Simulation summary

compound & space group & method & result \\
\hline
tetragonal Ge3 La2 O2 Sc4 & I4/mmm, No. 139 & DFT-r2SCAN & energy above the hull (EAH) 27 meV per atom; cohesive energy 5.58 eV per atom; density of states at the Fermi energy 0.32 per eV per atom; bare electronic specific heat coefficient γ 8.2 mJ/(mol K²); density ρ 5.29 g/cc \\
monoclinic Ga3 Pt7 & C2/m, No. 12 & DFT-r2SCAN & energy above the hull (EAH) 18 meV per atom; cohesive energy 5.35 eV per atom; density of states at the Fermi energy 0.34 per eV per atom; bare electronic specific heat coefficient γ 7.9 mJ/(mol K²); density ρ 17.48 g/cc; DFT+SOC formation energy -0.481 eV per atom \\
tetragonal La1 Pd3 Sc2 & P4/mmm, No. 123 & DFT-r2SCAN & energy above the hull (EAH) 40 meV per atom; cohesive energy 4.89 eV per atom; density of states at the Fermi energy 0.81 per eV per atom; bare electronic specific heat coefficient γ 11.46 mJ/(mol K²); density ρ 7.64 g/cc \\
BaAu4As3 & P4/mmm & DFT-r2SCAN & energy above the hull (EAH) 152 meV per atom; cohesive energy 3.33 eV per atom; density of states at the Fermi energy 0.27 per eV per atom; bare electronic specific heat coefficient γ 5.12 mJ/(mol K²); density ρ 10.77 g/cc; DFT+SOC formation energy -0.275 eV per atom \\
La4YAg & P4/mmm & DFT-r2SCAN & energy above the hull (EAH) 27 meV per atom; cohesive energy 3.87 eV per atom; density of states at the Fermi energy 0.98 per eV per atom; bare electronic specific heat coefficient γ 13.86 mJ/(mol K²); density ρ 6.07 g/cc \\
HfTiMnFe & F-43m & DFT-r2SCAN & energy above the hull (EAH) 101 meV per atom; cohesive energy 4.82 eV per atom; density of states at the Fermi energy 0.93 per eV per atom; bare electronic specific heat coefficient γ 8.76 mJ/(mol K²); density ρ 8.90 g/cc; DFT+SOC formation energy -0.091 eV per atom \\
orthorhombic Ag1 La3 & Imm2, No. 44 & DFT-r2SCAN & energy above the hull (EAH) 28 meV per atom; cohesive energy 3.77 eV per atom; density of states at the Fermi energy 0.94 per eV per atom; bare electronic specific heat coefficient γ 8.84 mJ/(mol K²); density ρ 6.79 g/cc \\
ScCo6Ge4Si2 & P6/mmm & DFT-r2SCAN & energy above the hull (EAH) 58 meV per atom; cohesive energy 4.70 eV per atom; density of states at the Fermi energy 0.36 per eV per atom; bare electronic specific heat coefficient γ 10.9 mJ/(mol K²); density ρ 7.66 g/cc \\
tetragonal Al2 Ga1 Pd6 & P4_2/mnm, No. 136 & DFT-r2SCAN & energy above the hull (EAH) 48 meV per atom; cohesive energy 4.57 eV per atom; density of states at the Fermi energy 0.33 per eV per atom; bare electronic specific heat coefficient γ 6.93 mJ/(mol K²); density ρ 9.75 g/cc \\
tetragonal Au1 Co1 Hf4 & P4/mmm, No. 123 & DFT-r2SCAN & energy above the hull (EAH) 24 meV per atom; cohesive energy 5.94 eV per atom; density of states at the Fermi energy 0.65 per eV per atom; bare electronic specific heat coefficient γ 9.18 mJ/(mol K²); density ρ 14.1 g/cc; DFT+SOC formation energy -0.355 eV per atom \\
rhombohedral Ge1 Se1 Th2 & R-3m, No. 166 & r2SCAN+rVV10 & energy above the hull (EAH) 0.0 meV per atom; cohesive energy 6.27 eV per atom; density of states at the Fermi energy 0.62 per eV per atom; bare electronic specific heat coefficient γ 5.88 mJ/(mol K²); density ρ 9.40 g/cc; DFT+SOC formation energy -1.395 eV per atom \\
hexagonal Ag1 Ge2 In3 Y3 & P-62m, No. 189 & DFT-r2SCAN & energy above the hull (EAH) 56 meV per atom; cohesive energy 3.99 eV per atom; density of states at the Fermi energy 0.43 per eV per atom; bare electronic specific heat coefficient γ 9.09 mJ/(mol K²); density ρ 6.98 g/cc \\
monoclinic Ag1 Bi2 O8 Te1 & C2/m, No. 12 & DFT-r2SCAN & energy above the hull (EAH) 104 meV per atom; cohesive energy 3.58 eV per atom; density of states at the Fermi energy 0.28 per eV per atom; bare electronic specific heat coefficient γ 7.8 mJ/(mol K²); density ρ 7.76 g/cc; DFT+SOC formation energy -0.783 eV per atom \\
tetragonal In1 Mg2 Pt1 Sr1 & I4mm, No. 107 & DFT-r2SCAN & energy above the hull (EAH) 81 meV per atom; cohesive energy 3.25 eV per atom; density of states at the Fermi energy 0.52 per eV per atom; bare electronic specific heat coefficient γ 6.20 mJ/(mol K²); density ρ 5.99 g/cc; DFT+SOC formation energy -0.577 eV per atom \\
cubic Cu1 Ga1 Ni1 Pd1 & F-43m, No. 216 & DFT-r2SCAN & energy above the hull (EAH) 66 meV per atom; cohesive energy 4.18 eV per atom; density of states at the Fermi energy 0.51 per eV per atom; bare electronic specific heat coefficient γ 4.84 mJ/(mol K²); density ρ 9.83 g/cc \\
Cu4Au3Al & Immm & DFT-r2SCAN & energy above the hull (EAH) 14 meV per atom; cohesive energy 3.82 eV per atom; density of states at the Fermi energy 0.24 per eV per atom; bare electronic specific heat coefficient γ 4.48 mJ/(mol K²); density ρ 12.84 g/cc; DFT+SOC formation energy -0.154 eV per atom \\
Ba8Pd2Pt & C2/m & DFT-r2SCAN & energy above the hull (EAH) 37 meV per atom; cohesive energy 3.17 eV per atom; density of states at the Fermi energy 0.67 per eV per atom; bare electronic specific heat coefficient γ 17.4 mJ/(mol K²); density ρ 4.83 g/cc; DFT+SOC formation energy -0.411 eV per atom \\
ScHf3 & Pmm2 & DFT-r2SCAN & energy above the hull (EAH) 9 meV per atom; cohesive energy 5.77 eV per atom; density of states at the Fermi energy 0.65 per eV per atom; bare electronic specific heat coefficient γ 6.16 mJ/(mol K²); density ρ 10.63 g/cc; DFT+SOC formation energy 0.001 eV per atom \\
Pt2Cu3Au & P4/mmm & DFT-r2SCAN & energy above the hull (EAH) 10 meV per atom; cohesive energy 4.55 eV per atom; density of states at the Fermi energy 0.40 per eV per atom; bare electronic specific heat coefficient γ 5.64 mJ/(mol K²); density ρ 15.61 g/cc; DFT+SOC formation energy -0.134 eV per atom \\
orthorhombic Ba3 Bi7 Pd2 & Cmmm, No. 65 & r2SCAN+rVV10 & energy above the hull (EAH) 42 meV per atom; cohesive energy 3.46 eV per atom; density of states at the Fermi energy 0.57 per eV per atom; bare electronic specific heat coefficient γ 16.2 mJ/(mol K²); density ρ 9.15 g/cc; DFT+SOC formation energy -0.672 eV per atom \\
Y2IrAg & Fm-3m & DFT-r2SCAN & energy above the hull (EAH) 15 meV per atom; cohesive energy 5.19 eV per atom; density of states at the Fermi energy 0.56 per eV per atom; bare electronic specific heat coefficient γ 5.28 mJ/(mol K²); density ρ 9.23 g/cc; DFT+SOC formation energy -0.623 eV per atom \\
orthorhombic Co2 La3 Zn3 & Cmcm, No. 63 & DFT-r2SCAN & energy above the hull (EAH) 97 meV per atom; cohesive energy 3.36 eV per atom; density of states at the Fermi energy 0.71 per eV per atom; bare electronic specific heat coefficient γ 13.36 mJ/(mol K²); density ρ 6.89 g/cc \\
monoclinic Al1 Co5 La12 & C2/m, No. 12 & DFT-r2SCAN & energy above the hull (EAH) 45 meV per atom; cohesive energy 4.20 eV per atom; density of states at the Fermi energy 0.73 per eV per atom; bare electronic specific heat coefficient γ 30.8 mJ/(mol K²); density ρ 6.59 g/cc \\
orthorhombic Au14 In1 Sb1 & Amm2, No. 38 & DFT-r2SCAN & energy above the hull (EAH) 61 meV per atom; cohesive energy 3.28 eV per atom; density of states at the Fermi energy 0.29 per eV per atom; bare electronic specific heat coefficient γ 10.9 mJ/(mol K²); density ρ 16.93 g/cc; DFT+SOC formation energy 0.024 eV per atom \\
WRhPt4 & Pmmm & DFT-r2SCAN & energy above the hull (EAH) 63 meV per atom; cohesive energy 6.22 eV per atom; density of states at the Fermi energy 0.69 per eV per atom; bare electronic specific heat coefficient γ 9.72 mJ/(mol K²); density ρ 19.64 g/cc; DFT+SOC formation energy -0.184 eV per atom \\
Sr2TiPd3Sb4 & P-4m2 & DFT-r2SCAN & energy above the hull (EAH) 27 meV per atom; cohesive energy 3.90 eV per atom; density of states at the Fermi energy 0.29 per eV per atom; bare electronic specific heat coefficient γ 6.8 mJ/(mol K²); density ρ 7.17 g/cc; DFT+SOC formation energy -0.821 eV per atom \\
hexagonal Ge2 P1 V6 & P-62m, No. 189 & DFT-r2SCAN & energy above the hull (EAH) 18 meV per atom; cohesive energy 4.90 eV per atom; density of states at the Fermi energy 0.71 per eV per atom; bare electronic specific heat coefficient γ 15.12 mJ/(mol K²); density ρ 6.51 g/cc \\
cubic Br12 Cs4 In3 Pu1 & Im-3m, No. 229 & r2SCAN+rVV10 & energy above the hull (EAH) 51 meV per atom; cohesive energy 3.18 eV per atom; density of states at the Fermi energy 0.10 per eV per atom; bare electronic specific heat coefficient γ 4.8 mJ/(mol K²); density ρ 4.55 g/cc; DFT+SOC formation energy -1.548 eV per atom \\
Ca4In3Ge & Pmm2 & DFT-r2SCAN & energy above the hull (EAH) 48 meV per atom; cohesive energy 3.02 eV per atom; density of states at the Fermi energy 0.48 per eV per atom; bare electronic specific heat coefficient γ 9.04 mJ/(mol K²); density ρ 4.09 g/cc \\
monoclinic In3 La3 Ni2 & C2/m, No. 12 & DFT-r2SCAN & energy above the hull (EAH) 23 meV per atom; cohesive energy 4.09 eV per atom; density of states at the Fermi energy 0.61 per eV per atom; bare electronic specific heat coefficient γ 11.52 mJ/(mol K²); density ρ 7.30 g/cc \\
Sc4Ru2Zn & R-3m & DFT-r2SCAN & energy above the hull (EAH) 108 meV per atom; cohesive energy 4.74 eV per atom; density of states at the Fermi energy 0.74 per eV per atom; bare electronic specific heat coefficient γ 12.25 mJ/(mol K²); density ρ 5.66 g/cc \\
orthorhombic Al4 Ba1 Pd2 Y1 & Amm2, No. 38 & DFT-r2SCAN & energy above the hull (EAH) 104 meV per atom; cohesive energy 4.23 eV per atom; density of states at the Fermi energy 0.56 per eV per atom; bare electronic specific heat coefficient γ 10.56 mJ/(mol K²); density ρ 5.20 g/cc \\